{"formula": "barium zincate", "sg": "P3_121, no. 152", "xc": "r²SCAN", "cell volume (Z = 3) [Å³]": 201.5}